Calculated properties

Calculations on the (010) facet of LaRu2B2 (#70) (film 9.1 angstroms in thickness) with HSE06 yield a calculated band gap of 0.00 eV.
Calculations on CsInSn2F8 (#2) with r²SCAN yield an energy above the ground-state hull of 41 meV per atom, a cohesive energy of 4.03 eV/atom, a density of 4.69 g/cm^3 and a heat of formation with spin-orbit effects included of -2.633 eV/atom.